MS0 run on Al3 Ba1 Si1 (I4mm) finished: volume of the conventional unit cell (10 atoms) = 223.8 Å³
DFT-PBE run on Mn3Sb (I4/mmm) finished: volume of the conventional unit cell = 113.2 Å³, number of formula units Z = 2
PBE+D3 run on antifluorite Mg₂Ge finished: volume of the conventional unit cell (Z = 4) = 252.8 Å³
DFT-r2SCAN run on Ga3 In1 O6 (P3̄m1) finished: volume of the conventional unit cell = 108.5 Å³, number of formula units Z = 1
r2SCAN+rVV10 run on Hf1 Se4 U1 (C2/m) finished: volume of the conventional unit cell = 334.3 Å³, number of atoms in the cell = 12
vdW-DF3-opt2 run on rhombohedral Cs₄PbBr₆ finished: volume of the conventional unit cell (hexagonal axes, 66 atoms) = 2734 Å³
MACE-MPA-0 (machine-learned potential) run on MgHgZn2O4 (P3m1) finished: volume of the conventional unit cell = 109.3 Å³, number of atoms in the cell = 8
DFT-r2SCAN run on Co1 Ir1 Mn2 Ni5 (Cm) finished: volume of the conventional unit cell = 211.8 Å³, number of atoms in the cell = 18
DFT-PBE run on Hf2SiGeO8 (P-4m2) finished: volume of the conventional unit cell = 293.8 Å³, number of formula units Z = 1, volume per atom = 24.48 Å³
MACE-MPA-0+D3(BJ) (machine-learned potential) run on Be2 Ge2 P1 Sb3 (C2) finished: volume of the conventional unit cell = 363.3 Å³, number of atoms in the cell = 16
DFT (LDA) run on C15 ZrZn₂ (Fd3̄m) finished: volume of the conventional unit cell = 371.1 Å³, number of formula units Z = 8
SCAN+rVV10 run on tetragonal YSi₂ finished: volume of the conventional unit cell (Z = 4) = 227.0 Å³
DFT-HSE06 run on MoW3O8 (Pm-3m) finished: volume of the conventional unit cell = 118.6 Å³, number of atoms in the cell = 12, volume per atom = 9.886 Å³
DFT-r2SCAN run on B4 Ta1 W2 (Immm) finished: volume of the conventional unit cell = 137.2 Å³, number of atoms in the cell = 14
SevenNet-0+D3(BJ) (machine-learned potential) run on Sr2InTaO6 (P4/mmm) finished: volume of the conventional unit cell = 138.8 Å³, number of formula units Z = 1
DFT-r2SCAN run on YIrGa3 (P21/m) finished: volume of the conventional unit cell (Z = 2) = 183.4 Å³
r2SCAN+rVV10 run on Ag2 Cd1 S1 Se3 Sn1 (Cm) finished: volume of the conventional unit cell (16 atoms) = 425.8 Å³
BLYP run on Ba2 Bi1 Hg1 Sb1 (P2₁/m) finished: volume of the conventional unit cell (Z = 2) = 422.3 Å³
PET-MAD-S 1.6 (machine-learned potential) run on Ir3 Rh1 Sn2 (Pmn2₁) finished: volume of the conventional unit cell = 190.2 Å³, number of formula units Z = 2, volume per atom = 15.85 Å³
DFT-r2SCAN run on monoclinic FeAsO4 (P21/c) finished: volume of the conventional unit cell = 301.0 Å³, number of atoms in the cell = 24, volume per atom = 12.54 Å³
MACE-MPA-0 (machine-learned potential) run on Mn2Co3In (P-3m1) finished: volume of the conventional unit cell (12 atoms) = 156.2 Å³, volume per atom = 13.02 Å³
DFT-PBEsol run on Br3 K1 Rb2 (P3̄m1) finished: volume of the conventional unit cell = 230.7 Å³, number of atoms in the cell = 6
r2SCAN+rVV10 run on Ba2 Hf1 S2 Se2 (I4/mmm) finished: volume of the conventional unit cell (Z = 2) = 398.9 Å³
HISS run on Au4 P2 Sr1 (R3̄m) finished: volume of the conventional unit cell (hexagonal axes) = 416.1 Å³, number of formula units Z = 3
rVV10 run on B2 Ru1 (Pmmn) finished: volume of the conventional unit cell = 55.10 Å³, number of formula units Z = 2
vdW-DF-C09 run on NiSi2 (Fm-3m) finished: volume of the conventional unit cell = 160.4 Å³, number of atoms in the cell = 12
DFT-PBE run on Al1 B2 N3 (P3m1) finished: volume of the conventional unit cell = 45.08 Å³, number of atoms in the cell = 6
DFT (LDA) run on TaW2Nb (Pmmm) finished: volume of the conventional unit cell (4 atoms) = 64.30 Å³
DFT-HSE06 run on Cr3 P3 Ta2 Ti1 (Amm2) finished: volume of the conventional unit cell (Z = 2) = 230.3 Å³, volume per atom = 12.79 Å³
DFT-HSE06 run on Ba2 Sr1 Te7 Th1 (Imm2) finished: volume of the conventional unit cell = 833.4 Å³, number of atoms in the cell = 22
r2SCAN+rVV10 run on Cl4 Cs1 Rb3 (P4/mmm) finished: volume of the conventional unit cell (8 atoms) = 244.4 Å³, volume per atom = 30.55 Å³
DFT-HSE06 run on Al4 Ca1 Pt6 Sr1 (P6/mmm) finished: volume of the conventional unit cell = 215.0 Å³, number of formula units Z = 1